PET-OMat-S (machine-learned potential) predicts that Al5AgMn4 in #123 has a unit cell volume (Z = 1) of 139.1 Å³.
DFT (PBEsol) predicts that cesium orthotitanate (Cs4TiO4) in #12 has a cell volume of 429.7 Å³, a number of atoms in the cell of 18 and a volume per atom of 23.87 Å³.
r2SCAN meta-GGA gives AlGePo in #166 a cell volume (hexagonal axes) of 550.1 Å³ and a number of formula units Z of 6.
r2SCAN meta-GGA predicts that SrCu3O4 in Pm-3n has a unit cell volume of 182.9 Å³, a number of atoms in the cell of 16 and a volume per atom of 11.43 Å³.
r²SCAN+rVV10 gives SnMgNa2S4 in #82 a cell volume V of 397.0 Å³ and a number of formula units Z of 2.
DFT (PBE) predicts that ZrHfSi2O8 in #6 has a conventional cell volume (12 atoms) of 133.1 Å³ and a volume per atom of 11.10 Å³.
rVV10 gives rutile iron(II) fluoride in #136 a unit-cell volume of 74.10 Å³ and a number of atoms in the cell of 6.
DFT (PBEsol) gives Y4Rh2Au in R-3m a unit cell volume (hexagonal axes) of 476.4 Å³ and a number of formula units Z of 3.
DFT (PBEsol) predicts that copper indium diselenide (CuInSe2) in #31 has a unit cell volume (8 atoms) of 200.2 Å³ and a volume per atom of 25.02 Å³.
r²SCAN+U predicts that VFeO3 in #2 has a unit-cell volume (Z = 2) of 103.9 Å³.
r²SCAN+rVV10 gives Sn4Pb3S8 in #12 a cell volume of 790.8 Å³ and a number of atoms in the cell of 30.
r²SCAN+rVV10 gives GaCsSe3 in #14 a unit cell volume (20 atoms) of 634.0 Å³.
PET-OMat-S (machine-learned potential) predicts that Ni3V in #59 has a unit-cell volume of 89.24 Å³, a number of atoms in the cell of 8 and a volume per atom of 11.16 Å³.
HSE06 hybrid DFT predicts that AgLiZr in #129 has a unit cell volume (6 atoms) of 114.5 Å³.
DFT (PBEsol) gives CuGaS2 in P3m1 a cell volume (4 atoms) of 73.99 Å³.
r²SCAN+rVV10 predicts that GaMoNbSc in #99 has a cell volume V (Z = 1) of 70.14 Å³.